Calculated properties

We ran optB88-vdW on 2H-WTe2 and found that its unit cell volume is 158.9 Å³, its number of formula units Z is 2 and its volume per atom is 26.49 Å³.
When Pd4Se (space group P-42_1c, #114) is calculated with PET-OMat-S (machine-learned potential), the unit cell volume (10 atoms) is 161.6 Å³ and the volume per atom is 16.16 Å³.
When RhAl2 (space group I4/mmm) is calculated with r²SCAN, the cell volume (Z = 2) is 83.73 Å³ and the volume per atom is 13.96 Å³.
When Ta3SbS10 (space group Pm, #6) is calculated with MACE-MPA-0+D3(BJ) (machine-learned potential) (remark: doubtful: it relaxed to a cell whose proportions differ from the given one's by over 8%), the cell volume (Z = 1) is 353.3 Å³.
We ran r²SCAN on Mg2Hg3SeTe4 (space group Imm2) and found that its cell volume V is 671.7 Å³ and its number of atoms in the cell is 20.
When zinc-blende BP is calculated with GGA-PBEsol, the volume of the unit cell (Z = 4) is 92.39 Å³.
We ran PET-OMAD-S (machine-learned potential) on Na8SeO3 (space group Pm-3m, #221) and found that its unit cell volume is 204.5 Å³, its number of atoms in the cell is 12 and its volume per atom is 17.04 Å³.
We ran r²SCAN on LaPtIn (space group P-62m, #189) and found that its unit cell volume is 216.1 Å³ and its number of atoms in the cell is 9.
When HfZrGe2O8 (space group C222, #21) is calculated with SevenNet-l3i5 (machine-learned potential), the volume of the conventional unit cell (24 atoms) is 307.8 Å³.
We ran mBEEF on Ba2SnTe3 (space group P-3m1, #164) and found that its conventional cell volume (6 atoms) is 243.1 Å³.
We ran GGA-PBEsol on LiCaGaN2 (space group P21/c) and found that its volume of the conventional unit cell is 231.6 Å³ and its number of atoms in the cell is 20.
When In2Al3P5 (space group Imm2, #44) is calculated with GFN1-xTB (tight binding), the unit cell volume is 465.5 Å³ and the number of atoms in the cell is 20.
When chalcopyrite AgAlSe2 is calculated with revPBE+D3, the conventional cell volume (16 atoms) is 381.6 Å³.
We ran GGA-PBE on Mn2AlC2 (space group Cmmm, #65) and found that its unit-cell volume is 90.93 Å³ and its number of atoms in the cell is 10.
We ran GGA-PBEsol on Hf3NbO8 (space group P-4m2, #115) and found that its volume of the conventional unit cell (12 atoms) is 128.0 Å³.
When Sr2TiPbO6 (space group C2/m) is calculated with r²SCAN, the volume of the unit cell is 265.4 Å³ and the number of atoms in the cell is 20.
When In4AlSb5 (space group R3m, #160) is calculated with TM, the cell volume V (hexagonal axes) is 998.5 Å³, the number of formula units Z is 3 and the volume per atom is 33.28 Å³.
When Zn2Sn2As3Sb (space group P1, #1) is calculated with SOGGA11, the volume of the conventional unit cell is 215.5 Å³ and the number of atoms in the cell is 8.
When HfNbSi4C6 (space group Cm, #8) is calculated with PET-MAD-S 1.6 (machine-learned potential), the unit cell volume (24 atoms) is 281.5 Å³.
When Zr2Fe12P7 (space group P-6) is calculated with GGA-PBE, the cell volume (Z = 1) is 243.4 Å³.
When Zr4BN3 (space group Pm-3m) is calculated with r²SCAN, the unit cell volume is 101.0 Å³ and the number of atoms in the cell is 8.
We ran r²SCAN on MoCuAl2 (space group P4/mmm, #123) and found that its unit cell volume (Z = 1) is 55.84 Å³.
When BiSbSeTe2 (space group R-3m, #166) is calculated with rVV10, the conventional cell volume (hexagonal axes, 30 atoms) is 992.6 Å³.
We ran DFT-LDA on La2GaGe2 (space group Cmcm, #63) and found that its conventional cell volume is 466.6 Å³ and its number of formula units Z is 4.